Calculated properties

Compound & Space group & Functional & Remark & Result \\
\hline
LiNbO3-type zinc metatitanate & R3c, rhombohedral & r2SCAN+U & - & unit cell volume (hexagonal axes, Z = 6) 308.1 Å³ \\
HfTa & Cmmm & MACE-MPA-0 (machine-learned potential) & doubtful: it relaxed to a cell whose proportions differ from the given one's by over 8% & unit cell volume 79.95 Å³; number of atoms in the cell 4 \\
strontium palladium indium germanide Sr2Pd6InGe & C2/m, monoclinic & r²SCAN & - & volume of the conventional unit cell (20 atoms) 436.2 Å³ \\
Ag2GeHfO5 & P21/c, monoclinic & r²SCAN & - & unit-cell volume (Z = 8) 1016 Å³; volume per atom 14.11 Å³ \\
CaIr2Sn7 intermetallic & I4/mmm, tetragonal & r²SCAN & - & conventional cell volume (Z = 2) 468.5 Å³ \\
gadolinium silicide Gd5Si3 & P63/mcm, hexagonal & PBE & - & unit cell volume (Z = 2) 409.1 Å³ \\
AsOYZn & P4/nmm, tetragonal & PET-MAD-S 1.6 (machine-learned potential) & - & unit-cell volume (Z = 2) 138.1 Å³; volume per atom 17.26 Å³ \\
nickel zinc antimonide Ni4ZnSb & C2/m, monoclinic & SOGGA & - & conventional cell volume (12 atoms) 145.7 Å³ \\
Heusler Co2GaMn & Fm-3m, cubic & PBEsol & - & volume of the unit cell (Z = 4) 180.9 Å³; volume per atom 11.31 Å³ \\
Zr2Rh & I4/mcm & revTPSS & - & unit-cell volume 232.9 Å³; number of atoms in the cell 12 \\
calcium zinc antimonide CaZnSb2 & P21/m, monoclinic & r2SCAN+rVV10 & - & conventional cell volume (Z = 2) 203.0 Å³ \\
β-hafnium nitride iodide & - & r2SCAN+D3 & - & unit cell volume (hexagonal axes, Z = 6) 371.7 Å³ \\
Cl2F2V & P2/c, monoclinic & r2SCAN+U+rVV10 & - & unit-cell volume (10 atoms) 189.7 Å³ \\
TaTiNi10 intermetallic & C2/m, monoclinic & SevenNet-0 (machine-learned potential) & - & unit cell volume (24 atoms) 276.0 Å³ \\
molybdenum oxydibromide & Immm, orthorhombic & r2SCAN+U+rVV10 & - & unit cell volume 181.3 Å³; number of atoms in the cell 8; volume per atom 22.66 Å³ \\
rubidium cadmium fluoride & Pm-3m, cubic & WC & - & unit cell volume 85.97 Å³; number of atoms in the cell 5; volume per atom 17.19 Å³ \\